Calculated properties

| Crystal | Symmetry | Method | Remark | M_tot per f.u. [μ_B] |
|---|---|---|---|---|
| HfCaN2 | R-3m | GGA-PBE | - | 0.00 |
| Mn2SeTe | C222 | HSE | - | 0.00 |
| OsNbLi2O6 | R-3 | GGA-PBE | other calculations of this phase find no net moment | 2.21 |
| MnIr2Ge | Fm-3m | TM | another spin order may be lower | 5.00 |